Formula  Symmetry  Method  Result
In$_3$CuAuCo  P$\bar{3}$m1, No. 164  GGA-PBEsol  cell volume (Z = 2) 227.6 Å³
Pt$_6$Sr$_2$Si  C2/m, No. 12  HSE  cell volume (18 atoms) 333.7 Å³
Al$_6$Ga$_6$MgTb$_4$  Im$\bar{3}$m, No. 229  r²SCAN  cell volume 656.9 Å³; number of atoms in the cell 34
Be3Ga7AlI16  P1  r²SCAN  cell volume (Z = 1) 1027 Å³
Pd$_2$BiLiO$_4$  P4/nmm, No. 129  r²SCAN  cell volume (16 atoms) 208.2 Å³
Tl$_2$IBr  Fm$\bar{3}$m, No. 225  r²SCAN+rVV10  cell volume (16 atoms) 540.3 Å³
Ta$_4$N$_5$  I4/m, No. 87  r²SCAN  cell volume 200.9 Å³; number of formula units Z 2
Cd$_3$Mg  P6$_3$/mmc, No. 194  DFT-LDA  cell volume 156.1 Å³; number of formula units Z 2
HgZn$_2$CdSeTe$_3$  Cm, No. 8  Stillinger-Weber (force field)  cell volume 471.2 Å³; number of atoms in the cell 16
XeC$_2$O$_4$F$_2$  C2/m, No. 12  DFT-LDA  cell volume (Z = 2) 266.6 Å³; volume per atom 14.81 Å³
AuSI  P$\bar{1}$, No. 2  PET-MAD-S 1.6+D3(BJ) (machine-learned potential)  cell volume 172.3 Å³; number of formula units Z 2
Sr$_4$NBiO  I4mm, No. 107  DFT-LDA  cell volume 359.4 Å³; number of formula units Z 2; volume per atom 25.67 Å³
SnKAs  P6$_3$mc, No. 186  PET-OMAD-S+D3(BJ) (machine-learned potential)  cell volume 173.8 Å³; number of atoms in the cell 6
IrTi$_3$Se$_8$  R$\bar{3}$m, No. 166  r²SCAN+rVV10  cell volume (hexagonal axes) 793.4 Å³; number of atoms in the cell 36
BiGeSbTe4  I-4m2  GGA-PBEsol  cell volume (Z = 2) 444.2 Å³
Ta2Mn  I4/mmm  r²SCAN  cell volume 92.97 Å³; number of atoms in the cell 6; volume per atom 15.49 Å³